{"compound": "FeMoP", "space_group": "#62", "method": "GGA-PBE", "unit-cell volume (Z = 4) [Å³]": 145.4, "volume per atom [Å³]": 12.12}
{"compound": "PtAg3", "space_group": "Pm-3m", "method": "r²SCAN", "volume of the unit cell (4 atoms) [Å³]": 66.48}
{"compound": "Ti3HfO8", "space_group": "#121", "method": "r²SCAN", "cell volume V (24 atoms) [Å³]": 243.8}
{"compound": "L21 SnCo2Ti", "method": "GGA-PBE", "volume of the conventional unit cell [Å³]": 226.0, "number of atoms in the cell": 16, "volume per atom [Å³]": 14.12}
{"compound": "TaHf2Ge6", "space_group": "#21", "method": "r²SCAN", "unit cell volume [Å³]": 305.9, "number of atoms in the cell": 18, "volume per atom [Å³]": 17.00}
{"compound": "ZnHgSSe", "space_group": "#156", "method": "MACE-MPA-0 (machine-learned potential)", "unit cell volume [Å³]": 100.4, "number of formula units Z": 1}
{"compound": "NiRhZn4", "space_group": "#139", "method": "vdW-DF3-opt2", "unit cell volume (Z = 2) [Å³]": 188.6}
{"compound": "Ag3PtCa6", "space_group": "#11", "method": "r²SCAN", "unit cell volume (20 atoms) [Å³]": 586.0}
{"compound": "PdCo9Fe2", "space_group": "#156", "method": "MACE-MPA-0 (machine-learned potential)", "unit cell volume [Å³]": 140.0, "number of atoms in the cell": 12}
{"compound": "CuO", "space_group": "P42/mmc", "method": "MS-B86bl", "unit cell volume (Z = 2) [Å³]": 44.38, "volume per atom [Å³]": 11.10}
{"compound": "AgLiSO4", "space_group": "#82", "method": "PBEsol+D3(BJ)", "volume of the conventional unit cell (Z = 2) [Å³]": 187.2}
{"compound": "Pd2KAs2", "space_group": "#139", "method": "r²SCAN", "unit cell volume [Å³]": 224.9, "number of formula units Z": 2}
{"compound": "ZnHgMg2TeSe3", "space_group": "#25", "method": "LDA", "cell volume V [Å³]": 211.3, "number of formula units Z": 1}
{"compound": "Cu3BiPbO4", "space_group": "#13", "method": "HSE06", "cell volume V [Å³]": 302.6, "number of formula units Z": 2, "volume per atom [Å³]": 16.81}
{"compound": "Al15Ga16Ge2As31", "space_group": "#160", "method": "r2SCANh", "unit cell volume (hexagonal axes) [Å³]": 4366, "number of atoms in the cell": 192, "volume per atom [Å³]": 22.74}
{"compound": "GaSrGe3", "space_group": "#11", "method": "r²SCAN", "volume of the conventional unit cell (Z = 2) [Å³]": 239.5, "volume per atom [Å³]": 23.95}